Calculated properties

NiBeSi in P4/nmm, tetragonal was studied in r2SCAN meta-GGA (remark: the magnetic order is undecided), where its total spin moment per formula unit equals 0.11 μB.
YPaO$_4$ in Fd-3m, cubic was studied in SCAN, where its total spin moment per formula unit equals 0.00 μB.
Ag8Se in I4/mmm was studied in r2SCAN meta-GGA, where its total spin moment per formula unit equals 0.00 μB.
Li3Ni4SbO8 in C2/m was studied in PBE+U, where its total spin moment per formula unit equals 0.00 μB.